Calculated properties

With r²SCAN+rVV10, we obtain for Cu6BaSiP (#99) a unit cell volume of 144.6 Å³ and a number of atoms in the cell of 9.
With PET-OMat-S+D3(BJ) (machine-learned potential), we obtain for GaIn7Sb5As3 (#156) a unit cell volume of 511.1 Å³ and a number of formula units Z of 1.
Calculations on PtMg (#198) with EAM (force field) yield a unit cell volume of 143.8 Å³ and a number of atoms in the cell of 8.
Calculations on PbHgNa2 (#63) with r²SCAN+rVV10 yield a unit cell volume (Z = 4) of 446.6 Å³ and a volume per atom of 27.91 Å³.